Calculated properties

[HSE06 hybrid DFT] TiPd (Pmma), on the lattice of TiAg: lowest zone-center optical phonon frequency (negative if imaginary) = 64.70 cm-1
[DFT (PBEsol)] LiPt4Cd3 (I4/mmm): lowest zone-center optical phonon frequency (negative if imaginary) = 68.62 cm-1
[vdW-DF-C09] AuPt6Sb (Fm-3m): lowest zone-center optical phonon frequency (negative if imaginary) = 31.91 cm-1
[MACE-MPA-0 (machine-learned potential)] LaZnSi (I41md): lowest zone-center optical phonon frequency (negative if imaginary) = 83.44 cm-1
[DFT (PBEsol)] hafnium titanate (HfTiO4) (Pmn21): lowest zone-center optical phonon frequency (negative if imaginary) = 58.40 cm-1
[PET-MAD-S 1.6 (machine-learned potential)] Sr6Ca2N4Se (R3m), -0.8% biaxial strain in the (0001) plane: lowest zone-center optical phonon frequency (negative if imaginary) = 62.90 cm-1
[HSE06 hybrid DFT] In3BN2P2 (P3m1): lowest zone-center optical phonon frequency (negative if imaginary) = 39.88 cm-1
[DFT (PBEsol)] NiScLiGe (F-43m): lowest zone-center optical phonon frequency (negative if imaginary) = 181.2 cm-1, Δn (n_e − n_o) = 0.000
[HSE06 hybrid DFT] CuTiZr2 (P4/mmm), biaxially strained by +1% in the (100) plane: lowest zone-center optical phonon frequency (negative if imaginary) = 116.6 cm-1
[DFT (PBEsol)] Cd3Mg2S3Se2 (R3m), biaxially strained by -3% in the (0001) plane: lowest zone-center optical phonon frequency (negative if imaginary) = 23.87 cm-1
[DFT-LDA] chalcopyrite silver indium ditelluride: lowest zone-center optical phonon frequency (negative if imaginary) = 26.66 cm-1
[DFT (PBEsol)] pyrite-type cadmium peroxide, biaxially strained by -1.2% in the (110) plane: lowest zone-center optical phonon frequency (negative if imaginary) = 76.68 cm-1, mean clamped-ion dielectric constant = 4.545, zero-frequency electronic refractive index (directional average) = 2.132
[GFN1-xTB (tight binding)] zinc-blende BeSe (F-43m), +1.2% biaxial strain in the (111) plane: lowest zone-center optical phonon frequency (negative if imaginary) = 534.4 cm-1
[DFT (PBEsol)] Al5Sb3As2 (Cm), under biaxial strain of +2.25% in the (001) plane, other dimensions fixed: lowest zone-center optical phonon frequency (negative if imaginary) = 60.09 cm-1
[WC] ZnLiCsTe2 (I-4m2): lowest zone-center optical phonon frequency (negative if imaginary) = 54.68 cm-1
[r2SCAN meta-GGA] GeSiO4 (P21/c): lowest zone-center optical phonon frequency (negative if imaginary) = 201.2 cm-1, mean phonon thermal conductivity κ_ph at a temperature of 300 K = 35.38 W/(m K), mean phonon thermal conductivity κ_ph at 300 K, excluding phonon-isotope scattering = 37.05 W/(m K)
[SevenNet-0 (machine-learned potential)] Cd5HgSe4Te2 (P3m1): lowest zone-center optical phonon frequency (negative if imaginary) = 16.14 cm-1
[DFT (PBEsol)] Au2RhRu (I-4m2): lowest zone-center optical phonon frequency (negative if imaginary) = 130.1 cm-1
[HSE06 hybrid DFT] L12 Ni3Fe (Pm-3m), -3% uniaxial strain along [110]: lowest zone-center optical phonon frequency (negative if imaginary) = 211.1 cm-1
[PET-OMAD-S (machine-learned potential)] D019 trititanium aluminide: lowest zone-center optical phonon frequency (negative if imaginary) = 39.87 cm-1
[MACE-MPA-0+D3(BJ) (machine-learned potential)] Ga6Se5S (P3m1): lowest zone-center optical phonon frequency (negative if imaginary) = 18.65 cm-1
[DFT (PBEsol)] AlNbTiC (P63mc): lowest zone-center optical phonon frequency (negative if imaginary) = 88.15 cm-1, phonon-limited basal-plane resistivity at 300 K = 17.39 μΩ cm, ρ_ph(300 K) along c = 18.93 μΩ cm, electron-phonon coupling strength λ = 0.203, conduction-electron mean free path at 300 K = 11.98 nm [experiment: AlNbTiC (P63/mmc): resistivity 78 μΩ cm (300 K)]
[HSE06 hybrid DFT] chalcopyrite MgSiN2 (I-42d): lowest zone-center optical phonon frequency (negative if imaginary) = 300.5 cm-1
[r2SCAN meta-GGA] Sc2AsTe (R-3m): lowest zone-center optical phonon frequency (negative if imaginary) = 123.1 cm-1